First-principles data

Task: estimate the r²SCAN + spin-orbit coupling result for V₃MnFe (space group C2/m, no. 12).
Answer: spin magnetisation 0.13 T

Q: What does DFT (r2SCAN) give for the Mössbauer signal from 99Ru nuclei in Hf₆NiRu₅ (space group Immm, no. 71)?
A: The mean isomer shift against Ru metal is -0.04 mm/s.

Q: What does hybrid DFT (HSE06) give for a neutral S vacancy (site 2 of 2) in Zr2TiMnS6 (space group R3) (30-atom cell) (remark: doubtful: the run may have ended in a false, metastable or unconverged electronic or spin state)?
A: The net spin moment of the cell is 12.04 μB and the largest spin moment on one atom is 4.290 μB.

Task: estimate the DFT (r2SCAN) result for SrCa₂CuF₈ (space group P1̄, no. 2).
Answer: shear modulus 29.4 GPa, Young's modulus 75.9 GPa, Poisson ratio 0.29, density 3.82 g/cm³, hydrostatic bulk modulus 59.6 GPa and universal anisotropy index 0.69

Task: estimate the r²SCAN+U result for CaV2(PO4)2F2 (space group C2).
Answer: formation energy -2.89 eV/atom

Q: What does DFT (r2SCAN) give for ScNi₄Sb (space group F4̄3m, no. 216)?
A: The mean Bader charge (Sc) is 1.57 e, the mean Bader charge (Ni) is -0.36 e and the mean Bader charge (Sb) is -0.12 e.

Q: What does hybrid DFT (HSE06) give for K₂NaInF₆ (space group I4/m, no. 87)?
A: The lowest optical phonon at the zone centre (negative if imaginary) is -31.52 cm⁻¹.

Q: What does HSE12s give for ordered Si₀.₅Ge₀.₂₅Sn₀.₂₅ (space group Cm, no. 8) (uniaxially strained by -1% along [010])?
A: The theoretical smallest direct gap is 0.632 eV.

Q: What does DFT (r2SCAN) give for Ti4MnBi2 (space group I4/mcm)?
A: The formation energy is -0.30 eV/atom.

Task: estimate the DFT (r2SCAN) result for ZrRu₂Si₂ (space group I4/mmm, no. 139).
Answer: colour CIELAB (L*) 72, colour CIELAB (a*) 2, colour CIELAB (b*) -2 and colour CIELAB (C*) 3

Task: estimate the DFT (r2SCAN) result for Ca₂Pb₃O₈ (space group R3̄m, no. 166).
Answer: bulk modulus 99 GPa

Task: estimate the DFT-PBEsol result for a neutral In interstitial in La14InAl (space group P4/mmm) (32-atom cell, from the pure elements).
Answer: formation energy 0.21 eV